DFT results

r²SCAN gives AlCrTa₆ (space group Pm-3, no. 200) a K0 of 186 GPa.

r2SCAN+U+rVV10 gives SnFe₂RbBr₈ (space group P1, no. 1) a mean atomic volume of 33.6 Å³ per atom.

r²SCAN predicts that Sc2RhPt (space group Fm-3m) has a density of electronic states at εF of 0.54 per eV per atom.

r²SCAN gives MgCu₂SiSeS₃ (space group Cm, no. 8) a mean atomic volume of 19.4 Å³ per atom.

r2SCAN+rVV10 with HSE06 band edges predicts that P4₂/mnm SnO₂(110) on Pnma AlO₂H(100) has a ΔEv (SnO₂ relative to AlO₂H) of 0.02 eV and a ΔEc (SnO₂ relative to AlO₂H) of -4.98 eV.

r2SCAN+rVV10 gives Zr₂N₂Se (space group P6₃/mmc, no. 194) a mean atomic volume of 15.2 Å³ per atom.

r2SCAN+SOC gives hole transport in SnCa₃H₂ (space group Cmcm, no. 63) (remark: The undoped crystal's own electrons and holes change the coefficient by 10 μV/K or more up to 10¹⁹ per cm³ at 600 K and up to 10²⁰ at 900 K, and the second set's often at heavier doping and lower temperature too. Those values, of which some even have their sign reversed, hang on the gap, and on giving electrons and holes the same relaxation time. r2SCAN usually makes a gap too narrow. HSE06 gives these bands a gap of 0.51 eV) a Seebeck coefficient α for a doping density of 1e+18/cm³ at 900 K of -153 uV/K, a Seebeck coefficient α for a doping density of 1e+19/cm³ at 900 K of -29 uV/K, a Seebeck coefficient α for a doping density of 1e+20/cm³ at 900 K of 278 uV/K and a Seebeck coefficient α for a doping density of 1e+21/cm³ at 900 K of 155 uV/K.

r²SCAN gives a configurationally random alloy of Ca₀.₈₉₂Mg₀.₁₀₈O (space group Fm-3m, no. 225) a mixing energy of 38.1 meV/atom, a regular-solution interaction parameter of 0.792 eV per shared site, a density of 3.39 g/cc and an excess volume relative to Vegard's law of 0.7 %.

r2SCAN+U predicts that CrLaBa₂O₆ (space group C2/m, no. 12) has an average Ba Bader charge of 1.58 e, an average La Bader charge of 2.05 e, an average Cr Bader charge of 2.24 e and an average O Bader charge of -1.24 e.

GGA-PBEsol predicts that ThSi2-type YSi₂ (space group I4₁/amd, no. 141) (-1.5% equibiaxial strain in (110)) (remark: without LO-TO splitting) has a highest optical phonon frequency at Γ of 461 cm-1.

r²SCAN gives Ag4BiSb (space group F-43m) a C_abs/V of a small sphere in water (400–700 nm) of 14 μm²/μm³ and a C_abs/V of a small sphere in water (700–1350 nm) of 4.2 μm²/μm³.

r²SCAN gives ordered LaHf₀.₅Zr₀.₅Pt (space group Ibam, no. 72) a free-carrier plasma energy without interband screening of 4.10 eV, a lowest unscreened intraband plasma energy over electric-field directions of 3.91 eV, a lowest plasmon energy of 12.64 eV, a fraction of incident sunlight absorbed by an opaque specimen of 47 %, a T_vis of a 10 nm film of 26 % and a spectral width of the hyperbolic regime of 0.00 eV.

GGA-PBEsol predicts that Zn3SeTe2 (space group Cc) has a mean atomic volume of 25.9 Å³ per atom.

r²SCAN predicts that the 193Ir Mössbauer effect in Ir₇Mn (space group Fm-3m, no. 225) has a site-averaged isomer shift δIS (rel. to Ir metal) of 0.21 mm/s.

LDA predicts that K₂RbP (space group Fm-3m, no. 225) has a K0 of 20 GPa.

r2SCAN+rVV10 predicts that TiTeSe (space group C2/m, no. 12) has a reflectivity at 450 nm of 33 %, a reflectivity at 550 nm of 32 %, a reflectivity at 633 nm of 38 % and a reflectivity at 650 nm of 40 %.

r²SCAN gives Sr2NiGe3 (space group Pmm2) a K0 of 59 GPa.

GFN1-xTB (tight binding) gives Ru₇Rh (space group P-6m2, no. 187) (P = 10 GPa) a mean atomic volume of 15.0 Å³ per atom.

HSE predicts that a neutral O vacancy (4-fold site) in CaWO4 (space group P2/c) (24-atom cell, from the pure elements) has a defect formation energy of 5.24 eV.

r2SCAN+U gives Co₅AsO₈ (space group R-3m, no. 166) a largest atomic magnetic moment of 2.50 μ_B, a Js of 0.16 T, a magnitude of the spin polarisation P at the Fermi energy of 100 % and an energy of the lowest non-ferromagnetic order relative to the ferromagnetic state of -48 meV per magnetic atom.

HSE predicts that ZrF₂ (space group P6₃/mmc, no. 194) has a calculated VBM–CBM gap of 2.44 eV.

r²SCAN gives Bi₂SnZn (space group I-42d, no. 122) (+1.5% [001] uniaxial strain) a cell parameter a of 6.470 angstrom, a lattice parameter c of 13.32 angstrom, a density of 7.171 g/cc, a mean nearest-neighbour (NN) spacing of 2.782 angstrom, a minimum first-shell coordination distance d_min of Zn of 2.730 angstrom and a maximum distance from Zn to its first-shell neighbors of 2.730 angstrom.

r2SCAN+rVV10 predicts that TcBr3 (space group Pmmn) has a ΔEf of -0.50 eV atom⁻¹.

HSE predicts that Br on Se's site in Cd3BeSe4 (space group P-43m) has a (+/0) donor level above the valence band of 2.10 eV and a (+/0) donor level below the conduction band of 0.02 eV.